Crystal  System  Functional  Core-level-to-VBM binding energy difference [eV]
orthorhombic GdTiO$_3$  Ti 2p3/2 core level  HSE06  453.75
beta-Ga$_2$O$_3$  O 1s core level  HSE06  527.08